Simulation summary

## hexagonal tantalum tungsten nitride TaWN₂ in #187
PBEsol results
unit cell volume (4 atoms): 41.46 Å³
volume per atom: 10.36 Å³

## cubic zinc chloroborate boracite
r2SCAN results
unit cell volume (Z = 8): 1743 Å³

## TaHfCN in R3m
r2SCAN-L results
unit cell volume (hexagonal axes, 12 atoms): 137.7 Å³
volume per atom: 11.47 Å³

## tetragonal barium strontium chloride BaSrCl₄ in #123
PET-OMAD-S (machine-learned potential) results
unit cell volume: 177.4 Å³
number of atoms in the cell: 6